DFT results

## Mg5Si in P-62m
r2SCAN meta-GGA results
conventional cell volume: 124.1 Å³
number of atoms in the cell: 6

## InGa3PSb2As in Pmm2
MS1 results
conventional cell volume: 213.6 Å³
number of formula units Z: 1

## Y3ScHg4 in Im-3m
PET-OMat-S (machine-learned potential) results
conventional cell volume: 398.8 Å³
number of atoms in the cell: 16

## NpOsPt in Cm
DFT (PBE) results
conventional cell volume (36 atoms): 663.1 Å³

## B2 MgAg
PBE+D3(BJ) results
conventional cell volume: 34.89 Å³
number of atoms in the cell: 2

## PbCd5S3Se3 in Cm
PET-MAD-S 1.6+D3(BJ) (machine-learned potential) results
conventional cell volume (Z = 2): 666.7 Å³

## Fe4HgPb in P-6m2
MACE-MPA-0 (machine-learned potential) results
conventional cell volume (6 atoms): 93.51 Å³
volume per atom: 15.58 Å³

## NaLiTaNbO6 in R3
MACE-MPA-0 (machine-learned potential) results
conventional cell volume (hexagonal axes, 30 atoms): 354.9 Å³

## Mg2IrZnO6 in R3
r2SCAN meta-GGA results
conventional cell volume (hexagonal axes): 313.5 Å³
number of atoms in the cell: 30
volume per atom: 10.45 Å³

## Mg8TeS7 in F-43m
r2SCAN meta-GGA results
conventional cell volume (64 atoms): 1531 Å³
volume per atom: 23.92 Å³

## B3 BeTe
r2SCAN meta-GGA results
conventional cell volume: 181.0 Å³
number of atoms in the cell: 8
volume per atom: 22.63 Å³

## PtGe2 in Pnnm
r2SCAN meta-GGA results
conventional cell volume: 106.2 Å³
number of formula units Z: 2

## IrMoO5 in Amm2
r2SCAN meta-GGA results
conventional cell volume (Z = 2): 182.8 Å³

## CoFeBi2O8 in Cmmm
SevenNet-0 (machine-learned potential) results
conventional cell volume: 301.8 Å³
number of formula units Z: 2

## BaLa5AlSnN2 in P4/mmm
r2SCAN meta-GGA results
conventional cell volume: 276.2 Å³
number of atoms in the cell: 10
volume per atom: 27.62 Å³

## IrCuAl4 in P4/mcc
r2SCAN meta-GGA results
conventional cell volume: 185.9 Å³
number of formula units Z: 2